Calculations on rhombohedral MoTiCN (space group R3m) with r²SCAN yield a unit cell volume (hexagonal axes) of 120.4 Å³ and a number of formula units Z of 3.

Calculations on trigonal WBSe3 (space group P-3m1) with rev-vdW-DF2 yield a unit-cell volume of 378.2 Å³ and a number of formula units Z of 4.